Y7Al16SbN24 (space group Pm)
functional: r2SCANh
total spin moment: 0.00 μB per formula unit

FeCoPt2 (space group I-4m2)
functional: DFT-PBEsol
net moment: 5.44 μB/formula unit